According to DFT (r2SCAN), SnAu (Pnma, #62) has a plasma frequency along the a axis of 7.8 eV, a plasma frequency along the b axis of 8.0 eV and a plasma frequency ωp along c of 7.7 eV. According to DFT (r2SCAN), Ti4InN3 (P6_3/mmc, #194) has a plasma frequency along the a axis of 1.6 eV and a plasma frequency ωp along c of 1.9 eV. According to DFT (r2SCAN), CuPdBa2P2 (P-6m2, #187) has an intraband plasma frequency Ωp of 3.3 eV, an rms Fermi velocity of 0.66 ×10⁶ m/s, a ħω_ln of 16 meV, an α²F(ω)/ω-weighted RMS phonon energy of 21 meV, an electron-phonon coupling constant λ times mean square phonon energy of 140 meV² and an energy below which phonons contribute 50% of the EPC constant λ of 13 meV. According to DFT (r2SCAN), PtSrSi (P2_13, #198) has an intraband plasma frequency Ωp of 2.7 eV, an rms Fermi velocity of 0.62 ×10⁶ m/s, a ħω_ln of 16 meV, an α²F(ω)/ω-weighted RMS phonon energy of 24 meV, an electron-phonon coupling constant λ times mean square phonon energy of 94 meV² and an energy below which phonons contribute 50% of the EPC constant λ of 15 meV. According to DFT (r2SCAN), CoZr6As2 (P-62m, #189) has a plasma frequency along the a axis of 2.1 eV and a plasma frequency ωp along c of 4.8 eV. According to PBEsol+SOC, WP2 (C2/m) has an intraband plasma frequency Ωp of 2.7 eV, an rms Fermi velocity of 0.40 ×10⁶ m/s, a ħω_ln of 24 meV, an α²F(ω)/ω-weighted RMS phonon energy of 30 meV, an electron-phonon coupling constant λ times mean square phonon energy of 280 meV² and an energy below which phonons contribute 50% of the EPC constant λ of 26 meV. At the DFT (r2SCAN) level, Ni4YB (P6/mmm, #191) shows a plasma frequency along the a axis of 2.8 eV and a plasma frequency ωp along c of 4.8 eV. At the DFT (r2SCAN) level, Ge5Te6 (R-3m, #166) shows an intraband plasma frequency Ωp of 3.1 eV, an rms Fermi velocity of 0.41 ×10⁶ m/s, a ħω_ln of 7.3 meV, an α²F(ω)/ω-weighted RMS phonon energy of 9.9 meV, an electron-phonon coupling constant λ times mean square phonon energy of 86 meV² and an energy below which phonons contribute 50% of the EPC constant λ of 8.2 meV. According to PBEsol+SOC, Sc4AsTe3 (Cmmm, #65) has an intraband plasma frequency Ωp of 3.1 eV, an rms Fermi velocity of 0.40 ×10⁶ m/s, a ħω_ln of 15 meV, an α²F(ω)/ω-weighted RMS phonon energy of 19 meV, an electron-phonon coupling constant λ times mean square phonon energy of 110 meV² and an energy below which phonons contribute 50% of the EPC constant λ of 16 meV. At the DFT (r2SCAN) level, LiRh3 (Imm2) shows an intraband plasma frequency Ωp of 6.6 eV, an rms Fermi velocity of 0.52 ×10⁶ m/s, a spin-summed density of states at the Fermi energy of 0.81 per eV per atom, a λ of 0.41, a transport EPC parameter of 0.45 and a phonon energy at 50% of the integrated transport EPC strength λtr of 20 meV. At the DFT (r2SCAN) level, MoNbTi (P3m1, #156) shows an intraband plasma frequency Ωp of 5.1 eV, an rms Fermi velocity of 0.38 ×10⁶ m/s, a spin-summed density of states at the Fermi energy of 1.16 per eV per atom, a λ of 0.78, a transport EPC parameter of 0.72 and a phonon energy at 50% of the integrated transport EPC strength λtr of 20 meV. According to PBEsol+SOC, tungsten digermanide (Pnma, #62) has an intraband plasma frequency Ωp of 1.5 eV, an rms Fermi velocity of 0.31 ×10⁶ m/s, a spin-summed density of states at the Fermi energy of 0.15 per eV per atom, a λ of 0.10, a transport EPC parameter of 0.10 and a phonon energy at 50% of the integrated transport EPC strength λtr of 22 meV. According to DFT (r2SCAN), Zn3Rh2Sr2 (C2/m, #12) has an intraband plasma frequency Ωp of 3.8 eV, an rms Fermi velocity of 0.53 ×10⁶ m/s, a ħω_ln of 12 meV, an α²F(ω)/ω-weighted RMS phonon energy of 14 meV, an electron-phonon coupling constant λ times mean square phonon energy of 61 meV² and an energy below which phonons contribute 50% of the EPC constant λ of 12 meV. At the DFT (r2SCAN) level, NiAs-type PtSb (P6_3/mmc, #194) shows an intraband plasma frequency Ωp of 6.5 eV, an rms Fermi velocity of 0.86 ×10⁶ m/s, a spin-summed density of states at the Fermi energy of 0.46 per eV per atom, a λ of 0.66, a transport EPC parameter of 0.68 and a phonon energy at 50% of the integrated transport EPC strength λtr of 7.2 meV. At the DFT (r2SCAN) level, GaTi4N2 (Cmcm, #63) shows an intraband plasma frequency Ωp of 3.1 eV, an rms Fermi velocity of 0.31 ×10⁶ m/s, a spin-summed density of states at the Fermi energy of 0.45 per eV per atom, a λ of 0.31, a transport EPC parameter of 0.34 and a phonon energy at 50% of the integrated transport EPC strength λtr of 31 meV. At the DFT (r2SCAN) level, CrSi2-type tantalum digermanide shows an intraband plasma frequency Ωp of 3.9 eV, an rms Fermi velocity of 0.47 ×10⁶ m/s, a spin-summed density of states at the Fermi energy of 0.42 per eV per atom, a λ of 0.61, a transport EPC parameter of 0.59 and a phonon energy at 50% of the integrated transport EPC strength λtr of 16 meV. At the DFT (r2SCAN) level, Pd5CaSi2 (Immm, #71) shows an intraband plasma frequency Ωp of 4.4 eV, an rms Fermi velocity of 0.59 ×10⁶ m/s, a ħω_ln of 13 meV, an α²F(ω)/ω-weighted RMS phonon energy of 20 meV, an electron-phonon coupling constant λ times mean square phonon energy of 130 meV² and an energy below which phonons contribute 50% of the EPC constant λ of 11 meV. According to DFT (r2SCAN), Ti5Ge3C (P6_3/mcm, #193) has a plasma frequency along the a axis of 2.3 eV and a plasma frequency ωp along c of 3.2 eV. At the PBEsol+SOC level, Ta4C3 (R3m) shows an intraband plasma frequency Ωp of 2.0 eV, an rms Fermi velocity of 0.30 ×10⁶ m/s, a spin-summed density of states at the Fermi energy of 0.21 per eV per atom, a λ of 0.24, a transport EPC parameter of 0.24 and a phonon energy at 50% of the integrated transport EPC strength λtr of 19 meV. At the DFT (r2SCAN) level, titanium trialuminide (I4/mmm, #139) shows an intraband plasma frequency Ωp of 3.4 eV, an rms Fermi velocity of 0.48 ×10⁶ m/s, a ħω_ln of 30 meV, an α²F(ω)/ω-weighted RMS phonon energy of 33 meV, an electron-phonon coupling constant λ times mean square phonon energy of 160 meV² and an energy below which phonons contribute 50% of the EPC constant λ of 32 meV. At the DFT (r2SCAN) level, Ni9Ti2Zr (R-3m, #166) shows a plasma frequency along the a axis of 1.9 eV and a plasma frequency ωp along c of 2.3 eV. According to DFT (r2SCAN), LaRu2Si2 (I4/mmm) has an intraband plasma frequency Ωp of 4.2 eV, an rms Fermi velocity of 0.58 ×10⁶ m/s, a spin-summed density of states at the Fermi energy of 0.36 per eV per atom, a λ of 0.25, a transport EPC parameter of 0.26 and a phonon energy at 50% of the integrated transport EPC strength λtr of 15 meV. At the DFT (r2SCAN) level, AlMg16Ba2 (R3m, #160) shows a plasma frequency along the a axis of 2.8 eV and a plasma frequency ωp along c of 3.0 eV. According to DFT (r2SCAN), ScMg2Rh3 (P-3m1) has an intraband plasma frequency Ωp of 6.0 eV, an rms Fermi velocity of 0.73 ×10⁶ m/s, a ħω_ln of 17 meV, an α²F(ω)/ω-weighted RMS phonon energy of 21 meV, an electron-phonon coupling constant λ times mean square phonon energy of 60 meV² and an energy below which phonons contribute 50% of the EPC constant λ of 16 meV. At the DFT (r2SCAN) level, ZnIrRhHf (F-43m, #216) shows an intraband plasma frequency Ωp of 2.7 eV, an rms Fermi velocity of 0.66 ×10⁶ m/s, a ħω_ln of 14 meV, an α²F(ω)/ω-weighted RMS phonon energy of 16 meV, an electron-phonon coupling constant λ times mean square phonon energy of 16 meV² and an energy below which phonons contribute 50% of the EPC constant λ of 14 meV. According to DFT (PBEsol), Fe6TiGe6 (P6/mmm, #191) has a plasma frequency per spin channel of 1.5 eV, a per-spin electronic density of states D(EF) of 0.30 per eV per atom, a λe-ph (spin-up and spin-down carriers, each) of 0.53 and an electron–phonon transport coupling constant λtr for carriers of either spin of 0.54. According to DFT (r2SCAN), Y2PS (R-3m, #166) has a plasma frequency along the a axis of 5.3 eV and a plasma frequency ωp along c of 4.9 eV. According to DFT (r2SCAN), Zr3C (R-3m) has an intraband plasma frequency Ωp of 3.5 eV, an rms Fermi velocity of 0.33 ×10⁶ m/s, a ħω_ln of 13 meV, an α²F(ω)/ω-weighted RMS phonon energy of 19 meV, an electron-phonon coupling constant λ times mean square phonon energy of 250 meV² and an energy below which phonons contribute 50% of the EPC constant λ of 12 meV. According to DFT (r2SCAN), Cu2TmGe2 (I4/mmm, #139) has an intraband plasma frequency Ωp of 4.7 eV, an rms Fermi velocity of 0.85 ×10⁶ m/s, a ħω_ln of 13 meV, an α²F(ω)/ω-weighted RMS phonon energy of 16 meV, an electron-phonon coupling constant λ times mean square phonon energy of 66 meV² and an energy below which phonons contribute 50% of the EPC constant λ of 11 meV. According to DFT (r2SCAN), Pt2PdSr2 (Immm, #71) has an intraband plasma frequency Ωp of 3.3 eV, an rms Fermi velocity of 0.48 ×10⁶ m/s, a spin-summed density of states at the Fermi energy of 0.41 per eV per atom, a λ of 0.33, a transport EPC parameter of 0.26 and a phonon energy at 50% of the integrated transport EPC strength λtr of 10 meV. At the PBEsol+SOC level, SrZnSn (P63/mmc) shows a plasma frequency along the a axis of 1.9 eV and a plasma frequency ωp along c of 0.92 eV. According to PBEsol+SOC, CuIrMg4 (I422, #97) has an intraband plasma frequency Ωp of 2.5 eV, an rms Fermi velocity of 0.46 ×10⁶ m/s, a ħω_ln of 15 meV, an α²F(ω)/ω-weighted RMS phonon energy of 21 meV, an electron-phonon coupling constant λ times mean square phonon energy of 52 meV² and an energy below which phonons contribute 50% of the EPC constant λ of 17 meV.